DFT results

| Formula | Symmetry | System | Method | Result |
|---|---|---|---|---|
| Mg$_{3}$Ag$_{2}$In$_{3}$ | R32, rhombohedral | - | r2SCAN meta-GGA | hyperbolic window width 0.00 eV; mean imaginary dielectric constant ε₂ due to interband transitions at wavelengths of 800 to 2500 nm 69 |
| SbBO$_{3}$ | P2$_{1}$/c, monoclinic | at 300 K | r2SCAN+rVV10 | κ$_{L}$,a 2.4 W/m-K; κ$_{L}$ along b 1.7 W/m-K; lattice thermal conductivity κ$_{l}$ in the c direction 2.0 W/m-K |
| FeCo2Al3 | P4/mmm | - | r2SCAN meta-GGA | incompressibility 159 GPa |
| Ca2RhPd3Sn4 | P-4m2 | - | r2SCAN meta-GGA | DOS at the Fermi level 0.50 per eV per atom |
| CoHfBr6 | P-31c | - | r2SCAN+U+rVV10 | average electron effective mass 16.00 m_e |
| NaSbP$_{2}$S$_{6}$ | P2$_{1}$, monoclinic | conduction electrons | HSE06 + SOC | Seebeck coefficient S at T = 900 K and doping concentration 1e+18 cm⁻³ -719 μV K⁻¹; Seebeck coefficient S at T = 900 K and doping concentration 1e+19 cm⁻³ -520 μV K⁻¹; Seebeck coefficient S at T = 900 K and doping concentration 1e+20 cm⁻³ -322 μV K⁻¹; Seebeck coefficient S at T = 900 K and doping concentration 1e+21 cm⁻³ -128 μV K⁻¹ |
| La$_{2}$CuRuO$_{6}$ | C2/m, monoclinic | - | r2SCAN meta-GGA | volume dependence of the magnetic moment, ∂ln m/∂ln V 0.06; bulk modulus 136 GPa |
| Zr$_{2}$Ti$_{2}$CN$_{3}$ | R3m, rhombohedral | - | r2SCAN meta-GGA | density of states within about 0.2 eV of the Fermi energy 0.344 states/eV per atom |